Computed values

Crystal	Space group	Theory	Result
antifluorite Ir2P	-	LDA	cell volume 167.6 Å³; number of atoms in the cell 12
Ge2SSe	Pmn21, #31	r2SCAN+rVV10	cell volume (8 atoms) 178.5 Å³
InGaAs2	P3m1, #156	WC	cell volume 312.2 Å³; number of formula units Z 3
Ba2Mn4GeP3	P4/mmm, #123	r²SCAN	cell volume 431.0 Å³; number of formula units Z 2
argutite (GeO2)	-	PBE+D3(BJ)-ATM	cell volume 57.62 Å³; number of formula units Z 2; volume per atom 9.603 Å³
CaPbHf2O6	Pmm2, #25	LAK	cell volume 142.0 Å³; number of formula units Z 1
Ba2LaCu2TlO7	Pmm2	PBEsol	cell volume 189.7 Å³; number of formula units Z 1
LiAg	R-3m	PBE	cell volume (hexagonal axes, 6 atoms) 96.12 Å³
Sr3CaO4	Cmmm, #65	r²SCAN	cell volume 262.9 Å³; number of atoms in the cell 16
MnCr2O4	F-43m, #216	MACE-MPA-0 (machine-learned potential)	cell volume 636.4 Å³; number of formula units Z 8
PbNbNO2	I4cm	HISS	cell volume (20 atoms) 279.3 Å³; volume per atom 13.96 Å³
MgGeO3	R32, #155	rigid-ion Morse (force field)	cell volume (hexagonal axes, Z = 6) 293.8 Å³
NaAg2TaTe4	I-42m, #121	r2SCAN+rVV10	cell volume (16 atoms) 484.2 Å³; volume per atom 30.26 Å³
Ag4GeO4	P42/nmc	r²SCAN	cell volume 360.9 Å³; number of formula units Z 2
HfOSe	F-43m, #216	rSCAN	cell volume 207.3 Å³; number of atoms in the cell 12
half-Heusler HfCoBi	F-43m, #216	r2SCAN+rVV10	cell volume 230.0 Å³; number of atoms in the cell 12; volume per atom 19.17 Å³